With rVV10, we obtain for Li2ReI6 (space group P-31m) (remark: not the ground state) a unit cell volume (9 atoms) of 295.3 Å³. Calculations on monoclinic Ba2CdO3 (space group C2/c, #15) with r2SCAN meta-GGA yield a cell volume (Z = 8) of 921.1 Å³. Calculations on monoclinic ordered GaGeTe0.75S0.25 (space group Pm, #6) with rev-vdW-DF2 yield a conventional cell volume of 323.9 Å³, a number of atoms in the cell of 12 and a volume per atom of 26.99 Å³. With DFT (PBE), we obtain for hexagonal Ta2Hf2CN3 (space group P-6m2, #187) a cell volume of 92.37 Å³ and a number of atoms in the cell of 8. Calculations on hexagonal Na3LiAl4C4 (space group P-6m2, #187) with HSE06 hybrid DFT yield a unit cell volume of 177.4 Å³ and a number of formula units Z of 1. Calculations on rhombohedral Yb2Zn17 (space group R-3m, #166) with r2SCAN meta-GGA yield a unit-cell volume (hexagonal axes, Z = 3) of 884.1 Å³. Calculations on monoclinic C5FeO5 (space group C2/c, #15) with MACE-MPA-0+D3(BJ) (machine-learned potential) yield a unit cell volume of 717.7 Å³, a number of formula units Z of 4 and a volume per atom of 16.31 Å³. With PET-MAD-S 1.6 (machine-learned potential), we obtain for Sn2SSe (space group P21/c) (remark: doubtful: it relaxed to a cell whose proportions differ from the given one's by over 8%) a volume of the unit cell of 428.1 Å³ and a number of formula units Z of 4.